First-principles data

Pr3Si2 [No. 127] was studied in DFT (r2SCAN) (remark: 4f moments left out; the magnetic order is undecided), where its magnetic moment per formula unit equals 0.76 μB.

Within DFT (r2SCAN), δ-MoN [No. 186] is found to have a magnetic moment per formula unit of 0.00 μB.

Nd3(OH)9·4H2O [No. 6] was studied in r2SCAN+rVV10 (remark: 4f moments left out), where its magnetic moment per formula unit equals 0.00 μB.

CuGaGeTe4 [I-4] was studied in DFT (r2SCAN), where its magnetic moment per formula unit equals 0.00 μB.

LaMoSbO6 [No. 11] was studied in DFT (r2SCAN), where its magnetic moment per formula unit equals 0.00 μB.

Within r2SCAN+rVV10, Cs2TeBr6 [No. 164] is found to have a magnetic moment per formula unit of 0.00 μB.

PtTe2 [No. 14] was studied in r2SCAN+D4, where its magnetic moment per formula unit equals 0.00 μB.

NaO3 [Imm2] was studied in r2SCAN+rVV10, where its magnetic moment per formula unit equals 0.00 μB.

Within DFT (r2SCAN), SnGeO4 [No. 14] is found to have a magnetic moment per formula unit of 0.00 μB.

Within r2SCAN+rVV10, Hf2Sb3Te [Cm] is found to have a magnetic moment per formula unit of 0.00 μB.

Within r2SCAN+U, monoclinic HfO2 [No. 14] is found to have a magnetic moment per formula unit of 0.00 μB.

La4FeCo3Si4 [No. 111] was studied in DFT (r2SCAN), where its magnetic moment per formula unit equals 0.49 μB.

Within DFT (r2SCAN), InFe5S8 [No. 12] (remark: another spin order may be lower) is found to have a magnetic moment per formula unit of 5.65 μB.

TiMoB4 [No. 71] was studied in DFT (r2SCAN), where its magnetic moment per formula unit equals 0.00 μB.

Ra2LaBiO6 [No. 12] was studied in hybrid DFT (HSE06), where its magnetic moment per formula unit equals 0.00 μB.

Within r2SCAN+rVV10, CSb3 [No. 51] is found to have a magnetic moment per formula unit of 0.00 μB.

Y3Si6N11 [P4bm] was studied in DFT (r2SCAN), where its magnetic moment per formula unit equals 0.00 μB.

HgSnS3 [No. 20] was studied in r2SCAN+rVV10, where its magnetic moment per formula unit equals 0.00 μB.

Within DFT (r2SCAN), NaLi2Bi [No. 225] is found to have a magnetic moment per formula unit of 0.00 μB.

ScIrAl [No. 189] was studied in DFT (r2SCAN), where its magnetic moment per formula unit equals 0.00 μB.

Within hybrid DFT (HSE06), SrLa2Re4O12 [No. 6] is found to have a magnetic moment per formula unit of 0.00 μB.

Within DFT (r2SCAN), Rb2AlO(BO3) [No. 174] is found to have a magnetic moment per formula unit of 0.00 μB.

Within LAK, Fr2MoOI5 [No. 107] (remark: not the ground state) is found to have a magnetic moment per formula unit of 1.00 μB.

Cr2TiV2O10 [Pm] was studied in r2SCAN+U, where its magnetic moment per formula unit equals 0.00 μB.

LiNbO3-type MgSnO3 was studied in vdW-DF-cx, where its magnetic moment per formula unit equals 0.00 μB.

Within DFT-PBEsol, Mg4FeSTe4 [I-4] (remark: another spin order may be lower) is found to have a magnetic moment per formula unit of 4.0 μB.

Ni5Sn [No. 65] was studied in HISS (remark: doubtful: the cell isn't fully relaxed), where its magnetic moment per formula unit equals 4.48 μB.

Within DFT (r2SCAN), CaTcAsH [No. 129] (remark: the magnetic order is undecided) is found to have a magnetic moment per formula unit of 0.67 μB.

K2PdCl6 [No. 139] was studied in DFT (r2SCAN), where its magnetic moment per formula unit equals 0.00 μB.

Within r2SCAN+U+rVV10, Fe3(SO4)2(OH)5·2H2O [No. 1] is found to have a magnetic moment per formula unit of 0.00 μB.

Within DFT (r2SCAN), TiNi4Rh [No. 191] is found to have a magnetic moment per formula unit of 1.43 μB.

Ta5S2 [No. 139] was studied in optB88-vdW, where its magnetic moment per formula unit equals 0.00 μB.